r2SCAN with HSE06 band edges gives an Ag-site vacancy in α-MgAgSb (site 4a at 0 0 0.25, in the growth that favours it most) an energy of formation for net charge 0 with the electron chemical potential at the VBM of 0.18 eV and an energy of formation for net charge -1 with the electron chemical potential at the VBM of 0.18 eV.

r2SCAN gives orthorhombic Zr-Ni-Cu compound ZrNiCu₂ (#59) a V/N of 13.9 Å^3/atom.

r2SCAN predicts that cubic Cu-In-Sn compound Cu₄InSn (#216) (remark: metallic, and in good metals electrons carry most of the heat) has an electronic thermal conductivity from the Wiedemann–Franz law at room temperature of 82 W m⁻¹ K⁻¹, a bulk-to-shear modulus ratio of 2.73, a vl of 4.31 km/s, a transverse wave speed cT of 2.14 km/s, a vm of 2.40 km/s, a characteristic Debye temperature Θ of 290 K and a theoretical minimum κL of 0.79 W m⁻¹ K⁻¹.

r2SCAN+SOC gives electrons in In6WO12 (R-3) a thermopower at room temperature for a doping level of 1e+18 cm⁻³ of -327 μV K⁻¹, a thermopower at room temperature for a doping level of 1e+19 cm⁻³ of -147 μV K⁻¹ and a thermopower at room temperature for a doping level of 1e+20 cm⁻³ of -39 μV K⁻¹.

r2SCAN gives tetragonal Nb-Rh-Pd compound NbRh₂Pd (#123) a Bader volume averaged over Nb sites of 12.3 Å3, a Bader volume averaged over Rh sites of 15.7 Å3 and a Bader volume averaged over Pd sites of 15.3 Å3.

r2SCAN shifted to the HSE06 gap+SOC gives Ag2Bi2O2SeS (P4mm) a theoretical offset of the absorption onset above the band gap of 0.40 eV, an absorption threshold for vertical transitions at α = 10 μm⁻¹ of 1.96 eV, an α_dir(589 nm) of 16 per μm and a limiting efficiency of a 0.5-micrometre-thick solar cell based on the direct absorption spectrum of 21.0 %.

PBEsol predicts that tetragonal lutetium scandium zinc nitride LuSc₂ZnN (#123) has an elastic tensor component C33 of 229.5 GPa, an elastic tensor component C44 of 77.55 GPa, a ν (Hill average) of 0.216, a vL (polycrystal) of 5.622 km/s, a shear sound speed (polycrystalline) of 3.383 km/s and a Debye characteristic temperature from elastic data of 430.2 K.

HSE06+SOC predicts that electron carriers in trigonal Ba₃Ge₆O₉N₄ (#143) has a largest ratio of power factor to scattering time at room temperature of 2.6 ×10¹⁰ W/(m K² s), a largest ratio of power factor to scattering time at 600 K of 7.1 ×10¹⁰ W/(m K² s) and a largest ratio of power factor to scattering time at 900 K of 13 ×10¹⁰ W/(m K² s).

r2SCAN+rVV10 gives TaC(100) on a CuAlTe₂(001) substrate a shortest interatomic distance across the interface of 3.02 Å and a potential step due to the interface dipole of -1.17 eV.

r2SCAN predicts that SrAg2F8 (I422) has a bulk modulus B of 32 GPa.

r2SCAN+U predicts that orthorhombic potassium lutetium cobalt oxide KLuCoO₃ (#63) has an energy above the convex hull of 120 meV atom⁻¹ and a mass density of 5.65 g cm⁻³.

r2SCAN+rVV10 predicts that C10H14N2O5 (P1) has a V/N of 8.4 Å^3/atom.